compound; symmetry; theory; unit cell volume [Å³]; number of atoms in the cell; volume per atom [Å³]
Al2Zn2S2Se3; P-3m1, trigonal; LDA; 183.0; 9; 20.34